Simulation summary

Calculations on p-type transport in BaLaMgSbO6 (F-43m) with r2SCAN + SOC yield a Seebeck coefficient S at T = 900 K and doping concentration 1e+18 cm⁻³ of 848 uV/K, a Seebeck coefficient S at T = 900 K and doping concentration 1e+19 cm⁻³ of 649 uV/K, a Seebeck coefficient S at T = 900 K and doping concentration 1e+20 cm⁻³ of 451 uV/K and a Seebeck coefficient S at T = 900 K and doping concentration 1e+21 cm⁻³ of 254 uV/K.